A nitrogen atom occupying a selenium lattice site in CuAl3P2Se2 [P-4m2] was studied in HSE06 (remark: further charges may be stable), where its trap level Et − Ev (0/-1) equals 0.58 eV and its trap depth Ec − Et (0/-1) equals 1.33 eV.

Ba3LaO4 [C2/m] was studied in vdW-DF2, where its average DOS within approximately ±0.2 eV of the Fermi level equals 0.262 states/eV per atom.

Within PET-OMat-S (machine-learned potential), Fe5PtNi6 [Cmmm] (remark: without LO-TO splitting) is found to have a maximum zone-center phonon frequency (no LO-TO splitting) of 272 1/cm.

Within HSE06+SOC, n-type conduction in Ca4P2Te [I-42d] is found to have a Seebeck coefficient S at T = 300 K and doping concentration 1e+18 cm⁻³ of -676 μV/K, a Seebeck coefficient S at T = 300 K and doping concentration 1e+19 cm⁻³ of -477 μV/K, a Seebeck coefficient S at T = 300 K and doping concentration 1e+20 cm⁻³ of -282 μV/K and a Seebeck coefficient S at T = 300 K and doping concentration 1e+21 cm⁻³ of -111 μV/K.

Within r2SCAN, Ti4ZnSnN2 [P-6m2] is found to have a Ti 3d PDOS per atom integrated over occupied states of 2.8, a Ti 3d-band center vs. EF (occupied states) of -2.54 eV, a Zn 3d PDOS per atom integrated over occupied states of 9.9, a Zn 3d-band center vs. EF (occupied states) of -6.96 eV, a Sn 5s PDOS per atom integrated over occupied states of 1.4 and a Sn 5s-band center vs. EF (occupied states) of -8.22 eV.

Within r2SCAN, the (101) surface of Ba2Zn3As2O2 [I4/mmm] (terminated by half a plane of ZnO, with As beneath) is found to have a surface formation energy of 0.78 J m⁻².

Within r²SCAN+rVV10, Fe6ZnInN2 [C2/m] is found to have a D_calc of 7.86 g/cc, an E_hull (compound itself excluded from the hull) of 43 meV/atom, a cohesion energy of 4.40 eV/atom and a total DOS at the Fermi energy of 0.58 per eV per atom.

WMnP [Pnma] was studied in r2SCAN, where its largest spin magnetic moment in an atom-centered sphere equals 2.10 μB, its average spin splitting in the highest 1 eV of occupied states equals 0.090 eV, its splitting between spin-up and spin-down bands averaged over the bottom 1 eV of empty states equals 0.064 eV, its maximum current spin polarization equals 8 % and its min E(other magnetic orders) − min E(altermagnetic orders) equals 46 meV per magnetic atom.

Within r²SCAN+rVV10 with HSE06 band edges, a film of cubic AgBr(110) on orthorhombic LaCrO3(100) is found to have a valence band offset ΔEv (positive if lower in LaCrO3) of -0.310 eV and a conduction band offset ΔEc (positive if lower in LaCrO3) of -2.77 eV.

IrICl2 [P-1] was studied in r²SCAN+rVV10 shifted to the HSE06 gap, where its calculated onset–gap separation (E_onset − E_gap) equals 0.18 eV, its direct absorption onset at α = 10 μm⁻¹ equals 3.10 eV, its α_direct at λ = 589 nm equals 0.00 per μm and its limiting efficiency of a 0.5-micrometre-thick solar cell based on the direct absorption spectrum equals 6.8 %.

the junction between KTaxNb1−xO3 (x = 0.5) and SrxCa1−xSnO3 (x = 0.5), coherently strained to (001)-oriented SrTiO3 was studied in a dielectric-dependent hybrid+SOC, where its valence band offset ΔEv (positive if lower in Sr0.5Ca0.5SnO3) equals 0.515 eV, its calculated band gap of KTa0.5Nb0.5O3 equals 3.378 eV and its calculated band gap of Sr0.5Ca0.5SnO3 equals 4.999 eV.

Within r²SCAN+rVV10, AlOCl [Pca21] is found to have an electric field gradient Vzz at Al of -1.99 ×10²¹ V/m², an EFG asymmetry parameter η at the Al site of 0.32, an absolute value of eQV_zz/h at the aluminum nucleus of 7.07 MHz, a highest Al NQR frequency of 2.08 MHz, an electric field gradient Vzz at O of -5.68 ×10²¹ V/m² and an EFG asymmetry parameter η at the O site of 0.08.